First-principles data

Q: What does r²SCAN+rVV10 give for Zr3Pd4As4 in I-42m?
A: The total moment μ_tot is 0.00 μB per formula unit.

Task: estimate the r2SCAN result for monoclinic strontium monoaluminate.
Answer: total moment μ_tot 0.00 μB per formula unit

Task: estimate the r2SCAN result for cubic strontium titanium trioxide in Pm-3m.
Answer: total moment μ_tot 0.00 μB per formula unit

Q: What does HSE06 give for Ga4Sb2S9 in P-3c1?
A: The total moment μ_tot is 0.00 μB per formula unit.

Task: estimate the TASK result for manganese monotelluride in P42/mnm (remark: not the ground state).
Answer: total moment μ_tot 5.00 μB per formula unit

Task: estimate the r2SCAN result for orthoferrite YbFO (remark: the magnetic order is undecided).
Answer: total moment μ_tot 0.00 μB per formula unit

Task: estimate the vdW-DF-cx result for Mn2Mo3Pt2Ni3 in P4/mmm (remark: another spin order may be lower).
Answer: total moment μ_tot 7.37 μB per formula unit

Q: What does r2SCAN give for Os3Si4P3 in Im-3m?
A: The total moment μ_tot is 0.00 μB per formula unit.

Task: estimate the r2SCAN result for LaMn2Ge2 in I4/mmm.
Answer: total moment μ_tot 0.00 μB per formula unit

Q: What does HSE06 give for defect chalcopyrite mercury gallium sulfide?
A: The total moment μ_tot is 0.00 μB per formula unit.

Task: estimate the r2SCAN result for ZrTa3N4 in Pm-3m.
Answer: total moment μ_tot 0.00 μB per formula unit

Q: What does r²SCAN+U give for LiNi4O5 in C2/m?
A: The total moment μ_tot is 0.00 μB per formula unit.